DFT results

Within DFT (r2SCAN), a (0 0 1)-oriented surface of Ni₇MnAs₂ [I4/mmm, #139] is found to have a surface energy of 1.41 J/m2.

Within DFT (r2SCAN), the (301) surface of CaGeN2 [I-42d] is found to have a surface energy of 1.66 J/m2.

Within DFT (r2SCAN), a (112̄2)-oriented surface of Mg₂SiO₄ [P3̄m1, #164] is found to have a surface energy of 1.72 J/m2.

A (0 0 1)-oriented surface of IrScO₄ [P2₁/c, #14] (3.5 Å film) was studied in DFT (r2SCAN), where its surface energy equals 1.14 J/m2.